Simulation summary

Pd2AuBi2 [Immm] by r²SCAN -> formation energy relative to the convex hull 84 meV per atom, cohesive energy Ec 3.39 eV/atom, DOS at the Fermi level 0.39 per eV per atom, γ_bare 4.60 mJ/(mol K²), mass density 13.02 g/cm3, formation energy E_f calculated with spin–orbit coupling (SOC) -0.099 eV/atom
Pt7Ag3 [Amm2, orthorhombic] by r²SCAN -> formation energy relative to the convex hull 73 meV per atom, cohesive energy Ec 4.81 eV/atom, DOS at the Fermi level 0.98 per eV per atom, γ_bare 23.0 mJ/(mol K²), mass density 17.81 g/cm3
CrTiSe3 [P21/m, monoclinic] by r²SCAN -> formation energy relative to the convex hull 3 meV per atom, cohesive energy Ec 4.25 eV/atom, DOS at the Fermi level 0.20 per eV per atom, γ_bare 2.35 mJ/(mol K²), mass density 5.37 g/cm3
non-crystalline Si0.81Sr0.19O0.94N0.58 by r2SCAN+rVV10 (remark: a learned potential made the glass) -> lattice vibrational entropy at 300 K 1.74 k_B per atom, energy of zero-point motion 98.9 meV per atom
RbDyS2 [R-3m, rhombohedral] by r2SCAN+rVV10 -> constant-volume heat capacity at 50 K 33.6 J/(mol K), constant-volume heat capacity at 100 K 64.8 J/(mol K), constant-volume heat capacity at 200 K 88.0 J/(mol K), constant-volume heat capacity at 298 K 94.0 J/(mol K), constant-volume heat capacity at 600 K 98.4 J/(mol K), constant-volume heat capacity at 1000 K 99.2 J/(mol K)
Sc4Cu3Ag [Pmmm, orthorhombic] by r²SCAN -> formation energy relative to the convex hull 14 meV per atom, cohesive energy Ec 4.09 eV/atom, DOS at the Fermi level 0.64 per eV per atom, γ_bare 12.16 mJ/(mol K²), mass density 5.60 g/cm3
LaMgPt4 [F-43m, cubic] by r²SCAN -> formation energy relative to the convex hull 22 meV per atom, cohesive energy Ec 5.69 eV/atom, DOS at the Fermi level 0.40 per eV per atom, γ_bare 5.70 mJ/(mol K²), mass density 13.99 g/cm3, formation energy E_f calculated with spin–orbit coupling (SOC) -0.940 eV/atom
VMo2Si [Ama2, orthorhombic] by r²SCAN -> formation energy relative to the convex hull 0.0 meV per atom, cohesive energy Ec 5.61 eV/atom, DOS at the Fermi level 0.46 per eV per atom, γ_bare 4.32 mJ/(mol K²), mass density 8.07 g/cm3
ScSbO4 [P21/c] by PET-OMAD-S (machine-learned potential) -> lowest Γ-point phonon frequency excluding acoustic modes (imaginary reported as negative) 93.76 cm^-1, average linear CTE at 300 K 4.030 10⁻⁶/K, heat-capacity-weighted average of the mode Grüneisen parameters at 300 K 0.815, molar heat capacity at constant pressure and 300 K 112.80 J/(mol K), third-law entropy at 298.15 K 104.40 J/(mol K)
RbCO2N4 [C2/c, monoclinic] by r²SCAN -> constant-volume heat capacity at 50 K 40.8 J/(mol K), constant-volume heat capacity at 100 K 65.6 J/(mol K), constant-volume heat capacity at 200 K 92.8 J/(mol K), constant-volume heat capacity at 298 K 114.4 J/(mol K), constant-volume heat capacity at 600 K 158.4 J/(mol K), constant-volume heat capacity at 1000 K 181.6 J/(mol K)
LaEuIr2B2N2 [P4mm, tetragonal] by r²SCAN -> formation energy relative to the convex hull 0.0 meV per atom, cohesive energy Ec 6.45 eV/atom, DOS at the Fermi level 0.59 per eV per atom, γ_bare 11.12 mJ/(mol K²), mass density 10.78 g/cm3, formation energy E_f calculated with spin–orbit coupling (SOC) -1.155 eV/atom
C24H30N8NiO12 [P-1] by r2SCAN+rVV10 -> formation energy relative to the convex hull 350 meV per atom, cohesive energy Ec 4.68 eV/atom, DOS at the Fermi level 0.12 per eV per atom, γ_bare 21.0 mJ/(mol K²), mass density 1.70 g/cm3